When NaAgI<sub>6</sub> (P-1, triclinic) is calculated with MS-PBEl, the calculated VBM–CBM gap is 0.64 eV.
We ran vdW-DF3-opt1 on Zn<sub>2</sub>YSnN (P4/mmm, tetragonal) and found that its calculated VBM–CBM gap is 0.00 eV.
We ran rev-vdW-DF2 on CdGeCl<sub>4</sub> (C2/m, monoclinic) and found that its calculated VBM–CBM gap is 2.85 eV.
When MgFeP<sub>2</sub>O<sub>7</sub> (P-1, triclinic) is calculated with HSE, the calculated VBM–CBM gap is 4.27 eV.
We ran PBEsol+DMFT on TaNiCu4 (F-43m) (on the lattice of TaPtCu4) and found that its calculated VBM–CBM gap is 0.00 eV.
When In<sub>3</sub>TaS<sub>4</sub> (I-43m, cubic) is calculated with r²SCAN, the calculated VBM–CBM gap is 2.32 eV.
When MnGeON (P4/nmm, tetragonal) is calculated with HSE, the calculated VBM–CBM gap is 0.89 eV.
We ran r2SCAN+D3(BJ)-ATM on C<sub>6</sub>H<sub>6</sub>N<sub>2</sub>O<sub>2</sub> (Pna2<sub>1</sub>, orthorhombic) (under an applied pressure of 2 GPa) and found that its calculated VBM–CBM gap is 2.87 eV.
When CrP<sub>2</sub>O<sub>7</sub> (P-1, triclinic) is calculated with HSE, the calculated VBM–CBM gap is 4.52 eV.
We ran HSE on NiIn<sub>2</sub>Te<sub>4</sub> (R-3m, rhombohedral) and found that its calculated VBM–CBM gap is 1.20 eV.
When K<sub>2</sub>CuF<sub>4</sub> (Cmce, orthorhombic) is calculated with r²SCAN, the calculated VBM–CBM gap is 1.41 eV.
When Pd14AuIn (Amm2) is calculated with HSE, the calculated VBM–CBM gap is 0.00 eV.